Simulation summary

La2Au in #62, (210) surface by r2SCAN => work function 2.93 eV
Cu2InSe2S in Cc, (010) surface, 11.7 Å film by r2SCAN => work function 5.57 eV
Zr5Te4 in #87, (210) surface by r2SCAN => work function 3.51 eV
Tm6FeSb2 in #189, (11-20) surface, outermost layer Tm, subsurface 2 Tm by r²SCAN+rVV10 => work function 3.20 eV